Calculated properties

At the r2SCAN+rVV10 level, rhombohedral Sb16Se3 (space group R-3m) shows a unit cell volume (hexagonal axes, Z = 3) of 1696 Å³ and a volume per atom of 29.75 Å³.
At the r2SCAN level, orthorhombic H9Li2Ni6Rh (space group Immm) shows a unit cell volume of 235.8 Å³ and a number of formula units Z of 2.
According to PBEsol, monoclinic BaO5Sr4 (space group C2/m) has a unit cell volume (20 atoms) of 353.1 Å³ and a volume per atom of 17.66 Å³.
At the r2SCAN level, Co5FeS8 (space group F-43m) shows a unit cell volume of 853.4 Å³ and a number of atoms in the cell of 56.